DFT results

CrB-type nickel monoboride by optB88-vdW -> density of states within about 0.2 eV of the Fermi level 0.290 states/eV per atom, mean Fermi velocity 4.489 10⁵ m/s
Ti4AuIn3 (space group P4/mmm, tetragonal) by SCAN+rVV10 -> density of states within about 0.2 eV of the Fermi level 0.784 states/eV per atom
TaAlN (space group P4/nmm) by optB88-vdW -> density of states within about 0.2 eV of the Fermi level 0.379 states/eV per atom
TaNbPt (space group Fmmm, orthorhombic), cell parameters taken from TaNbNi by rev-vdW-DF2 -> density of states within about 0.2 eV of the Fermi level 0.819 states/eV per atom
SrCuGe (space group P6_3/mmc, hexagonal) by r2SCAN -> density of states within about 0.2 eV of the Fermi level 0.732 states/eV per atom, shear modulus (Hill average) 29.05 GPa, Young's modulus (Hill average) 74.81 GPa, elastic constant C11 108.8 GPa, elastic constant C12 62.19 GPa, elastic constant C13 27.52 GPa
(10-10)-oriented LuAgSn surface (space group P6_3mc, hexagonal), 8.0 Å thick by HISS -> density of states within about 0.2 eV of the Fermi level 0.380 states/eV per atom
Hf5Cd3 (space group P4/mmm, tetragonal) by LDA -> density of states within about 0.2 eV of the Fermi level 0.707 states/eV per atom
(11-20)-oriented BaNi2Si surface (space group P6_3/mmc, hexagonal), 10.0 Å thick by HSE12 (remark: doubtful) -> density of states within about 0.2 eV of the Fermi level 0.472 states/eV per atom
WTiMo2C4 (space group Pmm2, orthorhombic) by LDA -> density of states within about 0.2 eV of the Fermi level 0.550 states/eV per atom
Sr2AuZn3 (space group Imm2) by PBEsol -> density of states within about 0.2 eV of the Fermi level 0.644 states/eV per atom
InP3Sb4 (space group Cm, monoclinic), cell parameters taken from InB3Sb4 by LDA -> density of states within about 0.2 eV of the Fermi level 0.455 states/eV per atom
YRh2InGe (space group P4/nmm, tetragonal) by LDA (VWN) -> density of states within about 0.2 eV of the Fermi level 0.571 states/eV per atom
MoNi3 (space group Pmmn), -1.2% biaxial strain in the (010) plane by HSE06 -> density of states within about 0.2 eV of the Fermi level 0.473 states/eV per atom, energy relative to the unstrained cell 4.984 meV/atom, mean in-plane stress, positive in tension -5.945 GPa
Zn3N2 (trizinc dinitride) (space group Fmmm, orthorhombic), -3.6% axial strain along [001] at fixed cross-section by MGGAC -> density of states within about 0.2 eV of the Fermi level 0.047 states/eV per atom
Zr3S3Se2Te (space group P3m1, trigonal) by vdW-DF3-opt2 -> density of states within about 0.2 eV of the Fermi level 0.209 states/eV per atom
SrMg2Ag4 (space group I4/mmm), +3% uniaxial strain along [110] by r²SCAN+D3(BJ) (remark: doubtful) -> density of states within about 0.2 eV of the Fermi level 0.333 states/eV per atom